Calculated properties

compound	space group	case	functional	remark	result
monoclinic BaHf₂O₅	C2/m, monoclinic	Hf_Ba defect, Wyckoff position 4i (0.15, 0, 0.5)	DD-RSH-CAM	further charges may be stable	(2+/+) level relative to the valence band maximum 5.11 eV; (2+/+) level's depth below the conduction band minimum 1.39 eV
BaY4Si5O17	P21/m	K on Ba's site	r²SCAN with HSE06 band edges	further charges may be stable	(0/-) level relative to the valence band maximum 1.58 eV; (0/-) level's depth below the conduction band minimum 5.06 eV
cubic carbon	Fd3̄m, cubic	Hᵢ-V_C	HSE	v_C–H_i(-3) may not be converged	(2-/3-) level relative to the valence band maximum 5.28 eV; (2-/3-) level's depth below the conduction band minimum 0.03 eV
triclinic Lu₄Hf₃O₁₂	P1̄, triclinic	Hf_Lu defect, Wyckoff position 2i (0.39, 0.7, 0.87)	r²SCAN with HSE06 band edges	further charges may be stable	(+/-) level relative to the valence band maximum 5.36 eV; (+/-) level's depth below the conduction band minimum 0.84 eV
tetragonal LaYZn₂As₂O₂	P4mm, tetragonal	F_O defect	HSE	-	(+/0) level relative to the valence band maximum 1.57 eV; (+/0) level's depth below the conduction band minimum 0.00 eV
rhombohedral Sr₇Zr(BO₃)₆	R3̄, rhombohedral	Hᵢ defect	HSE	-	(+/-) level relative to the valence band maximum 3.57 eV; (+/-) level's depth below the conduction band minimum 2.29 eV
monoclinic strontium gallate	P2₁, monoclinic	V_O defect, on the 2a site, fractional coordinates 0.43, 0.17, 0.26	HSE	further charges may be stable	(2+/0) level relative to the valence band maximum 2.42 eV; (2+/0) level's depth below the conduction band minimum 2.39 eV
orthorhombic Ba₂InSbSe₅	Cmc2₁, orthorhombic	K_Ba defect, on the 4a site, fractional coordinates 0, 0.13, 0.38	r²SCAN+rVV10 with HSE06 band edges	By its imaginary polar vibration the perfect crystal would distort at 0 K, and these numbers are for the undistorted form	(0/-) level relative to the valence band maximum 0.01 eV; (0/-) level's depth below the conduction band minimum 1.47 eV
2H-tungsten(IV) selenide	-	Cl_Se defect	HSE	-	(+/0) level relative to the valence band maximum 1.25 eV; (+/0) level's depth below the conduction band minimum 0.20 eV
alpha-titanium nitride bromide	-	Tiᵢ defect	r²SCAN+rVV10 with HSE06 band edges	further charges may be stable	(4+/3+) level relative to the valence band maximum 1.20 eV
Bi2O2(SeO4)	Ccce	interstitial O	r²SCAN with HSE06 band edges	further charges may be stable	(2+/+) level relative to the valence band maximum 0.58 eV; (2+/+) level's depth below the conduction band minimum 2.95 eV; (+/0) level relative to the valence band maximum 0.81 eV; (+/0) level's depth below the conduction band minimum 2.72 eV; (0/2-) level relative to the valence band maximum 1.95 eV; (0/2-) level's depth below the conduction band minimum 1.58 eV
C-type yttrium sesquioxide	-	V_O-Ca_Y	PBE0	at or just beyond a band edge in HSE06	(-/2-) level relative to the valence band maximum 6.10 eV; (-/2-) level's depth below the conduction band minimum 0.28 eV
zinc-blende ZnS	F-43m	vacancy of S next to a vacancy of Zn	HSE	the host may rearrange around v_S–v_Zn(+2)	(2+/0) level relative to the valence band maximum 0.30 eV; (2+/0) level's depth below the conduction band minimum 3.08 eV
double perovskite strontium yttrium tantalate	-	V_Sr defect	r²SCAN with HSE06 band edges	-	(-/2-) level relative to the valence band maximum 1.36 eV; (-/2-) level's depth below the conduction band minimum 4.12 eV
monoclinic monocalcium dialuminate	C2/c, monoclinic	V_O defect, 4e (0, 0.47, 0.25)	DD-RSH-CAM	further charges may be stable	(2+/0) level relative to the valence band maximum 5.17 eV; (2+/0) level's depth below the conduction band minimum 3.12 eV
triclinic In₄Sn₃O₁₂	P1, triclinic	Sn_In defect, on the 1a site, fractional coordinates 0.53, 0.29, 0.18	DD-RSH-CAM	further charges may be stable	(+/0) level relative to the valence band maximum 3.76 eV; (+/0) level's depth below the conduction band minimum 0.00 eV
Bi6Ti3TeO18	P1	Te vacancy	DD-RSH-CAM	-	(4+/3+) level relative to the valence band maximum 0.88 eV; (4+/3+) level's depth below the conduction band minimum 3.52 eV; (0/2-) level relative to the valence band maximum 1.67 eV; (0/2-) level's depth below the conduction band minimum 2.74 eV; (2-/6-) level relative to the valence band maximum 2.27 eV; (2-/6-) level's depth below the conduction band minimum 2.13 eV
kyanite (Al₂SiO₅)	-	V_O defect, Wyckoff position 2i (0.44, 0.72, 0.94)	HSE	further charges may be stable	(2+/+) level relative to the valence band maximum 2.75 eV; (2+/+) level's depth below the conduction band minimum 4.96 eV; (+/0) level relative to the valence band maximum 3.21 eV; (+/0) level's depth below the conduction band minimum 4.51 eV
GaAlP2	R3m	P vacancy, site 3a at 0 0 0.62	HSE	further charges may be stable	(3+/+) level relative to the valence band maximum 0.39 eV; (3+/+) level's depth below the conduction band minimum 1.87 eV; (+/-) level relative to the valence band maximum 1.25 eV; (+/-) level's depth below the conduction band minimum 1.01 eV; (-/2-) level relative to the valence band maximum 2.20 eV; (-/2-) level's depth below the conduction band minimum 0.06 eV
orthorhombic strontium thioindate	Fddd, orthorhombic	S_In defect, 32h position, fractional coordinates 0.09, 0, 0.95	HSE	-	(3+/2+) level relative to the valence band maximum 0.60 eV; (3+/2+) level's depth below the conduction band minimum 2.61 eV; (2+/+) level relative to the valence band maximum 0.80 eV; (2+/+) level's depth below the conduction band minimum 2.42 eV; (+/0) level relative to the valence band maximum 1.21 eV; (+/0) level's depth below the conduction band minimum 2.01 eV
monoclinic indium gallium zinc oxide	P2/m, monoclinic	Hᵢ-Li_Zn, ordered mixed crystal	HSE	-	(+/0) level relative to the valence band maximum 0.14 eV; (+/0) level's depth below the conduction band minimum 2.84 eV
zinc-blende mercury(II) sulfide	-	La_Hg defect	r²SCAN+rVV10 with HSE06 band edges	-	(+/0) level relative to the valence band maximum 0.39 eV; (+/0) level's depth below the conduction band minimum 0.00 eV
orthorhombic Mg₂(BO₃)F	Pnma, orthorhombic	Si_B defect	HSE	-	(+/0) level relative to the valence band maximum 3.55 eV; (+/0) level's depth below the conduction band minimum 2.99 eV; (0/-) level relative to the valence band maximum 3.93 eV; (0/-) level's depth below the conduction band minimum 2.61 eV
γ-tellurium(IV) oxide	-	Al_Te defect	HSE	-	(-/3-) level relative to the valence band maximum 3.71 eV; (-/3-) level's depth below the conduction band minimum 0.54 eV
tetragonal Be₅Te₃Se₂	I4̄m2, tetragonal	Li_Be defect, on the 2a site, fractional coordinates 0, 0, 0	DD-RSH-CAM	-	(0/-) level relative to the valence band maximum 0.11 eV; (0/-) level's depth below the conduction band minimum 2.85 eV
orthorhombic zinc gallium oxide	Imma, orthorhombic	Cl_O defect, Wyckoff position 8i (0.24, 0.25, 1.0)	r²SCAN with HSE06 band edges	further charges may be stable	(+/0) level relative to the valence band maximum 3.34 eV; (+/0) level's depth below the conduction band minimum 0.03 eV
orthorhombic BaGaF₅	P2₁2₁2₁, orthorhombic	Hᵢ defect	HSE	-	(+/-) level relative to the valence band maximum 6.23 eV; (+/-) level's depth below the conduction band minimum 2.31 eV
Cd2(SO4)(OH)2	C2/c	Cl on O's site, site 8f at 0.18 0.13 0.8	r²SCAN with HSE06 band edges	-	(+/-) level relative to the valence band maximum 3.82 eV; (+/-) level's depth below the conduction band minimum 0.75 eV
chalcopyrite-type zinc silicon diphosphide	-	C_P defect	HSE	-	(0/-) level relative to the valence band maximum 0.04 eV; (0/-) level's depth below the conduction band minimum 1.94 eV
tetragonal Ba₂OTe	P4/nmm, tetragonal	K_Ba defect, on the 2a site, fractional coordinates 0.75, 0.25, 0	HSE	further charges may be stable	(0/-) level relative to the valence band maximum 0.04 eV; (0/-) level's depth below the conduction band minimum 2.56 eV
Ag2InAlTe4	I-4	N on Te's site	HSE	-	(0/-) level relative to the valence band maximum 0.05 eV; (0/-) level's depth below the conduction band minimum 1.48 eV
tetragonal Sr₂CuGaO₃S	P4/nmm, tetragonal	F_O defect, 2c position, (x, y, z) = (0.25, 0.25, 0.57)	r²SCAN with HSE06 band edges	-	(+/0) level relative to the valence band maximum 2.04 eV; (+/0) level's depth below the conduction band minimum 0.02 eV